Computed values

When substitutional lead on the indium site (Pb_{In}) in InSn (space group P-6m2, hexagonal) (1 in 18) is calculated with r2SCAN, the average bond length at the dopant site (12 nearest neighbors) is 3.407 Å and the relative change in mean atomic volume is 0.598 %.